DFT results

## Cr$_{5}$CsTe$_{2}$S$_{6}$ (C2/m, #12)
r2SCAN results
formation energy: -0.99 eV per atom

## cubic CaSiO$_{3}$ perovskite (Pm$\bar{3}$m, #221)
r2SCAN results
magnetic moment: 0.00 μB per atom

## BeK$_{4}$Sb$_{2}$ (R$\bar{3}$m, #166)
PBEsol results
remark: doubtful
mean electronic relative permittivity: 4.941
mean lattice thermal conductivity at 300 K: 0.895 W/(m K)
lattice thermal conductivity across the c axis at 300 K: 0.912 W/(m K)
lattice thermal conductivity along the c axis at 300 K: 0.860 W/(m K)
mean lattice thermal conductivity at 300 K with a single isotope of each element: 0.896 W/(m K)
long-wavelength refractive index (mean over directions): 2.223

## PdBa$_{2}$H$_{4}$ (Pnma, #62)
r2SCANh results
calculated least direct gap: 2.50 eV
density: 5.42 g/cm³
energy above competing phases: -23 meV/atom